First-principles data

ordered Ba$_{0.25}$Sr$_{0.75}$CuO$_{2}$ (Cm)
functional: PBEsol
energy of mixing ΔE$_{mix}$ (reference states: SrCuO$_{2}$ and BaCuO$_{2}$, both in space group Cmcm): 10.75 meV per atom